[r2SCAN+rVV10] orthorhombic Br2 F1 Se1 Sr2 (Ibam): local magnetic moment on Se = 0.07 Bohr magnetons
[r2SCAN+rVV10] monoclinic Cl7 Na3 Pa1 (Cm): local magnetic moment on Pa = 0.92 Bohr magnetons
[r2SCAN+U] monoclinic Cl6 In2 Pu1 (P2₁/c): local magnetic moment on Pu = 3.90 Bohr magnetons
[r2SCAN] Pd12Pt6Sn (R-3): local magnetic moment on Pt = 0.30 Bohr magnetons
[r2SCAN] rhombohedral Li4 Pu3 Se8 U1 (R3̄m): local magnetic moment on U = 2.52 Bohr magnetons, local magnetic moment on Pu = 4.87 Bohr magnetons
[r2SCAN+rVV10] orthorhombic S4 Sr2 V1 (Pnn2): local magnetic moment on V = 0.87 Bohr magnetons
[r2SCAN] CaPa(PO4)2 (P-1): local magnetic moment on Pa = 0.83 Bohr magnetons
[r2SCAN+U] orthorhombic F11 Np2 Th1 (Ibam): local magnetic moment on Np = 3.00 Bohr magnetons
[r2SCAN+U] orthorhombic Ca2 Ga1 Mn1 O5 (Ima2): local magnetic moment on Mn = 3.38 Bohr magnetons
[r2SCAN+U] rhombohedral Eu1 F6 Pu1 (R3̄m): local magnetic moment on Eu = 6.25 Bohr magnetons, local magnetic moment on Pu = 4.04 Bohr magnetons
[r2SCAN] orthorhombic Co7 Ge1 (Pmm2): local magnetic moment on Ge = -0.05 Bohr magnetons
[r2SCAN] tetragonal Co1 Nb1 Ru1 Sc1 (P4mm): local magnetic moment on Sc = -0.09 Bohr magnetons, local magnetic moment on Nb = -0.03 Bohr magnetons, local magnetic moment on Co = 1.51 Bohr magnetons, local magnetic moment on Ru = 0.05 Bohr magnetons